Simulation summary

Crystal; Symmetry; System; Theory; Result
scheelite-type BaMoO4; I41/a; interstitial H; r2SCAN, against HSE06's band edges; "acceptor energy level EA measured from the top of the valence band 4.28 eV; defect formation energy of the +1 hydrogen interstitial at the valence band edge with respect to gaseous H2 -2.08 eV"
Cu2Se2SiTe2Zn; C2; As-on-Se substitution (As(Se)); r2SCAN, against HSE06's band edges; "acceptor energy level EA measured from the top of the valence band 0.16 eV; deepest defect level measured from the nearest band edge 0.16 eV"
rutile germanium oxide; P42/mnm; Ga-on-Ge substitution (Ga(Ge)); r2SCAN, against HSE06's band edges; "acceptor energy level EA measured from the top of the valence band 0.66 eV; deepest defect level measured from the nearest band edge 0.66 eV"
CdMg2Te5Zn2; I-4m2; Na-on-Mg substitution (Na(Mg)); r2SCAN+rVV10, against HSE06's band edges; "acceptor energy level EA measured from the top of the valence band 0.31 eV; deepest defect level measured from the nearest band edge 0.31 eV"
Ga6Li10O38TeZn21; P3; vacancy on the O sublattice (V(O)); r2SCAN, against HSE06's band edges; acceptor energy level EA measured from the top of the valence band 2.46 eV
Mg9SnTe20Zn10; I-4; interstitial H atom (H(i)); r2SCAN, against HSE06's band edges; "acceptor energy level EA measured from the top of the valence band 0.66 eV; deepest defect level measured from the nearest band edge 0.66 eV; defect formation energy of interstitial hydrogen in the +1 charge state for EF at the top of the valence band 1.17 eV"